crystal & symmetry & method & result \\
\hline
PrSn2 & Cmmm, no. 65 & r2SCAN & ħω_p,a 4.9 eV; ω_p (E ∥ b) 3.6 eV; ħω_p,c 4.6 eV \\
NiIr8 & I4/mmm, no. 139 & r2SCAN & Drude plasma energy 6.2 eV; rms electron speed at E_F 0.44 ×10⁶ m/s; spin-summed density of states at the Fermi energy 1.03 per eV per atom; total e–ph coupling constant 0.46; electron-phonon coupling parameter for transport 0.48; phonon energy at 50% of the integrated transport EPC strength λ_tr 18 meV \\